First-principles data

r2SCAN+U gives orthorhombic RaCuTe2O7 (Ama2) a cell volume (44 atoms) of 639.3 Å³ and a volume per atom of 14.53 Å³.

DFT (PBEsol) gives rutile HfO2 a unit cell volume of 73.47 Å³ and a number of formula units Z of 2.

DFT (PBE) gives tetragonal SbBP2 (P-4m2) a volume of the unit cell of 73.03 Å³, a number of atoms in the cell of 4 and a volume per atom of 18.26 Å³.

optPBE-vdW gives monoclinic SrTiF5 (C2/c) a unit cell volume (Z = 4) of 476.1 Å³ and a volume per atom of 17.00 Å³.

r2SCAN meta-GGA gives orthorhombic YTaC2 (Pnma) a unit cell volume (16 atoms) of 222.1 Å³.

r2SCAN meta-GGA predicts that hexagonal Hf4GaAlC2 (P-6m2) has a cell volume V (8 atoms) of 131.0 Å³.

PET-MAD-S 1.6 (machine-learned potential) predicts that trigonal Ca2NH (P-3m1) has a volume of the unit cell (Z = 1) of 64.97 Å³.

HSE06 hybrid DFT predicts that tetragonal ordered Zr0.5Ti0.5O2 (I4_1md) has a unit cell volume (24 atoms) of 276.2 Å³.

r2SCAN+rVV10 gives tetragonal Ti2WCu (P4/mmm) a cell volume V of 60.09 Å³ and a number of formula units Z of 1.

PET-OMat-S+D3(BJ) (machine-learned potential) gives ZrSnN2Cl2 (C2/m) a unit cell volume of 419.0 Å³ and a number of formula units Z of 4.

r2SCAN+rVV10 predicts that tetragonal BaGa4C5 (P-42m) has a cell volume of 177.3 Å³ and a number of atoms in the cell of 10.

SevenNet-0 (machine-learned potential) predicts that rhombohedral ZnPb2Sn2Te5 (R3m) has a unit cell volume (hexagonal axes) of 961.3 Å³ and a number of atoms in the cell of 30.

r2SCAN meta-GGA gives orthorhombic Zn2MoO5 (Pnnm) a volume of the unit cell (Z = 4) of 470.4 Å³ and a volume per atom of 14.70 Å³.

TM gives tetragonal BiSbO4 (I4_1/a) a conventional cell volume of 326.0 Å³, a number of atoms in the cell of 24 and a volume per atom of 13.58 Å³.

DFT (PBE) predicts that CeNi4Sn (Cmmm) has a cell volume V of 188.3 Å³, a number of formula units Z of 2 and a volume per atom of 15.69 Å³.

r2SCAN meta-GGA predicts that tetragonal Li2HgSiO4 (I-42m) has a unit cell volume (Z = 2) of 177.3 Å³.